Simulation summary

GaSr4P (Cmmm)
functional: DFT-r2SCAN
energy above the convex hull: 78 meV per atom
atomisation energy per atom: 2.86 eV per atom
total density of states (TDOS) at E_F: 0.35 per eV per atom
bare Sommerfeld coefficient: 4.98 mJ/(mol K²)
theoretical density: 2.96 g/cm^3

NiCoMn2 (P4/mmm)
functional: DFT-r2SCAN
energy above the convex hull: 23 meV per atom
atomisation energy per atom: 4.20 eV per atom
total density of states (TDOS) at E_F: 0.48 per eV per atom
bare Sommerfeld coefficient: 4.56 mJ/(mol K²)
theoretical density: 7.89 g/cm^3

ZrFePt6 (P4/mmm)
functional: DFT-r2SCAN
energy above the convex hull: 2 meV per atom
atomisation energy per atom: 6.26 eV per atom
total density of states (TDOS) at E_F: 0.49 per eV per atom
bare Sommerfeld coefficient: 9.20 mJ/(mol K²)
theoretical density: 17.67 g/cm^3
heat of formation with spin-orbit effects included: -0.680 eV per atom

Al4Ga2PdCa (P4/mmm)
functional: DFT-r2SCAN
energy above the convex hull: 0.0 meV per atom
atomisation energy per atom: 3.83 eV per atom
total density of states (TDOS) at E_F: 0.28 per eV per atom
bare Sommerfeld coefficient: 5.20 mJ/(mol K²)
theoretical density: 4.41 g/cm^3

ZnNi2Si (Fm-3m)
functional: DFT-r2SCAN
energy above the convex hull: 59 meV per atom
atomisation energy per atom: 4.23 eV per atom
total density of states (TDOS) at E_F: 0.40 per eV per atom
bare Sommerfeld coefficient: 3.80 mJ/(mol K²)
theoretical density: 7.87 g/cm^3

Nb5Rh6Cu (Immm)
functional: DFT-r2SCAN
energy above the convex hull: 7 meV per atom
atomisation energy per atom: 6.15 eV per atom
total density of states (TDOS) at E_F: 0.65 per eV per atom
bare Sommerfeld coefficient: 18.5 mJ/(mol K²)
theoretical density: 10.46 g/cm^3

Ag3Au4Sn (I4/mmm)
functional: DFT-r2SCAN
energy above the convex hull: 48 meV per atom
atomisation energy per atom: 3.24 eV per atom
total density of states (TDOS) at E_F: 0.25 per eV per atom
bare Sommerfeld coefficient: 4.72 mJ/(mol K²)
theoretical density: 14.08 g/cm^3
heat of formation with spin-orbit effects included: -0.036 eV per atom

PuScCs2Br6 (Fm-3m)
functional: r2SCAN+rVV10
energy above the convex hull: 61 meV per atom
atomisation energy per atom: 3.71 eV per atom
total density of states (TDOS) at E_F: 0.40 per eV per atom
bare Sommerfeld coefficient: 9.5 mJ/(mol K²)
theoretical density: 4.84 g/cm^3
heat of formation with spin-orbit effects included: -1.855 eV per atom

ScZr6Ti2 (C2/c)
functional: DFT-r2SCAN
energy above the convex hull: 114 meV per atom
atomisation energy per atom: 5.18 eV per atom
total density of states (TDOS) at E_F: 1.10 per eV per atom
bare Sommerfeld coefficient: 23.31 mJ/(mol K²)
theoretical density: 5.70 g/cm^3

NiCo4Cr (P4/mmm)
functional: DFT-r2SCAN
energy above the convex hull: 148 meV per atom
atomisation energy per atom: 4.37 eV per atom
total density of states (TDOS) at E_F: 0.90 per eV per atom
bare Sommerfeld coefficient: 12.66 mJ/(mol K²)
theoretical density: 8.88 g/cm^3

Al2AgMg3Y3 (P-62m)
functional: DFT-r2SCAN
energy above the convex hull: 0.0 meV per atom
atomisation energy per atom: 3.43 eV per atom
total density of states (TDOS) at E_F: 0.42 per eV per atom
bare Sommerfeld coefficient: 9.00 mJ/(mol K²)
theoretical density: 3.93 g/cm^3

Zn6TaZr2 (P6/mmm)
functional: DFT-r2SCAN
energy above the convex hull: 86 meV per atom
atomisation energy per atom: 3.35 eV per atom
total density of states (TDOS) at E_F: 0.67 per eV per atom
bare Sommerfeld coefficient: 14.31 mJ/(mol K²)
theoretical density: 8.58 g/cm^3
heat of formation with spin-orbit effects included: -0.217 eV per atom